Calculated properties

| crystal | space group | case | functional | remark | result |
|---|---|---|---|---|---|
| La2Al3 | Fdd2 | - | r2SCAN | - | per-atom electron population of the occupied La(5d) states 2.2; centroid of the occupied La 5d PDOS (E_F = 0) -1.56 eV; per-atom electron population of the occupied La(4f) states 0.1; centroid of the occupied La 4f PDOS (E_F = 0) -1.09 eV; per-atom electron population of the occupied Al(3p) states 2.1; centroid of the occupied Al 3p PDOS (E_F = 0) -2.15 eV |
| SiGe(110) (F-43m) on a Zn3P2(100) (P42/nmc) substrate | - | - | r²SCAN+rVV10 | - | work of interfacial separation 2.06 J/m²; d_min (film–substrate) 2.28 Å; dipole-induced potential shift at the interface 0.404 eV |
| ZrCuGa | Imm2 | - | r2SCAN | - | formation enthalpy -0.51 eV per atom |
| PdCrSbO6 | P42nm | - | r²SCAN+U | - | r.m.s. amplitude of thermal vibration of Pd along the c-axis at T = 298 K 0.043 Å; √⟨u_⊥c²⟩ of Pd at 298 K 0.048 Å; r.m.s. amplitude of thermal vibration of Cr along the c-axis at T = 298 K 0.048 Å; √⟨u_⊥c²⟩ of Cr at 298 K 0.055 Å; r.m.s. amplitude of thermal vibration of Sb along the c-axis at T = 298 K 0.045 Å; √⟨u_⊥c²⟩ of Sb at 298 K 0.051 Å |
| In2TeO6 | P321 | - | r²SCAN+rVV10 | - | formation enthalpy -1.65 eV per atom |
| Cs2(AsF6)F2 | C2/m | - | r2SCAN | - | distance between the nearest arsenic and fluorine atoms 1.73 Å; F–F nearest-neighbor distance 1.97 Å; distance between the nearest cesium and fluorine atoms 2.92 Å |
| RhAl4Ge | I41/amd | - | r2SCAN | - | N(E_F) 0.27 per eV per atom |
| Nb3Rh2In3 | P-62m | - | r2SCAN | - | elastic constant C11 241 GPa; elastic constant C12 127 GPa; elastic constant C13 107 GPa; elastic constant C33 281 GPa; elastic constant C44 76.8 GPa |
| Ca2SeH2 | P-3m1 | - | PBEsol | - | elastic-constant Debye temperature T_D 415.6 K |
| ZnIn3AsSe4 | P1 | - | HSE06+SOC | - | thermopower of the undoped material at 900 K assuming DOS-proportional scattering -870 μV K⁻¹ |
| ZrIrPdZn | F-43m | - | r2SCAN | - | ε_1 at 633 nm -1.0; imaginary part of the dielectric constant at a wavelength of 633 nm 12 |
| LaRuAl | Pnma | - | r2SCAN | - | lanthanum 5d density of states at the Fermi energy per eV per lanthanum atom 0.53; lanthanum 4f density of states at the Fermi energy per eV per lanthanum atom 0.077; ruthenium 4d density of states at the Fermi energy per eV per ruthenium atom 0.61; aluminum 3p density of states at the Fermi energy per eV per aluminum atom 0.42 |
| Zr4GaSn | P4/mcc | - | r2SCAN | - | Ga quadrupolar coupling magnitude 30.3 MHz; highest ν_NQR(Ga) 15.1 MHz; EFG tensor eigenvalue V_zz for Sn 18.2 ×10²¹ V/m²; Sn quadrupolar asymmetry parameter η_Q 0.00 |
| ScInSe2 | R3m | hydrogen interstitial (H_i) | HSE06 | - | acceptor ionization energy (0/−1) 0.00 eV; (0/−1) acceptor level below the conduction band 0.40 eV |
| pentlandite-type Co8RhS8 | - | - | r2SCAN | - | Co-projected ⟨ω_ph⟩ 242 cm⁻¹; Rh-projected ⟨ω_ph⟩ 170 cm⁻¹; S-projected ⟨ω_ph⟩ 335 cm⁻¹ |
| RbRhUS3 | Cmcm | - | r2SCAN | - | magnitude of the U spin magnetic moment with spin-orbit coupling 1.24 μ_B |
| BaCu3Ge2 | C2/m | - | r2SCAN | - | distance between the nearest copper and germanium atoms 2.38 Å; distance between the nearest barium and germanium atoms 3.33 Å |
| MgZr3Tc8 | P3m1 | - | r2SCAN | - | energy above the lowest-energy combination of other phases 10 meV/atom; Fermi-level density of states 0.93 per eV per atom |
| BaGd2S4 | Pnma | - | r²SCAN+rVV10 | - | per-atom electron population of the occupied Ba(5p) states 6.0; Ba 5p-band center vs. VBM (occupied states) -11.93 eV; per-atom electron population of the occupied Gd(5d) states 1.8; per-atom electron population of the occupied Gd(4f) states 7.1; Gd 4f-band center vs. VBM (occupied states) -3.96 eV; per-atom electron population of the occupied S(3p) states 4.9 |
| Y3Si5/AlSb(001) | - | - | r2SCAN | - | interfacial energy per unit area (γ_int) 0.385 J/m² |
| ordered Mg0.5Zn0.5Se | P1 | - | r2SCAN | - | total-energy difference E − E(ordered Pmc21) 2.004 meV/atom |
| Ga2Y3N5 | R3m | - | MACE-MPA-0 (machine-learned potential) | - | min. optical phonon freq. at Γ (imag. as negative) 31.80 cm⁻¹ |
| SrLu2S2H4 | I4/mmm | -0.5% [100] uniaxial strain | HSE06 | - | calculated energy band gap 1.19 eV |
| a-As29Se38Te33 | - | - | r²SCAN+rVV10 | a learned potential made the glass; its conductivities tend to be high | Cahill-Pohl minimum thermal conductivity at room temperature 0.24 W m-1 K-1; high-temperature limit of the Cahill-Pohl minimum thermal conductivity 0.24 W m-1 K-1; longitudinal speed of sound 2.10 km/s; S-wave velocity 1.09 km/s |